Simulation summary

AlSb [F-43m, cubic] / PBEsol, with the gap widened to HSE06's / optical dielectric constant ε∞ with the gap opened to match HSE06 10.5 / static dielectric constant with the band gap corrected to the HSE06 value 11.8
BePo [F-43m, cubic] / PBEsol, with the gap widened to HSE06's / optical dielectric constant ε∞ with the gap opened to match HSE06 8.3 / static dielectric constant with the band gap corrected to the HSE06 value 9.2
beta-InSe [P63/mmc, hexagonal] / PBEsol, with the gap widened to HSE06's / optical dielectric constant ε∞ with the gap opened to match HSE06 7.0 / static dielectric constant with the band gap corrected to the HSE06 value 9.8
VMg2N3 [Cmc21, orthorhombic] / PBEsol, with the gap widened to HSE06's / optical dielectric constant ε∞ with the gap opened to match HSE06 5.4 / static dielectric constant with the band gap corrected to the HSE06 value 11.7
ordered Ge0.25Si0.75C [P-4m2, tetragonal], carriers: electrons / PBEsol, with the gap widened to HSE06's / optical dielectric constant ε∞ with the gap opened to match HSE06 6.6 / static dielectric constant with the band gap corrected to the HSE06 value 9.9
chalcopyrite SnMgP2 / PBEsol, with the gap widened to HSE06's / optical dielectric constant ε∞ with the gap opened to match HSE06 7.9 / static dielectric constant with the band gap corrected to the HSE06 value 10.5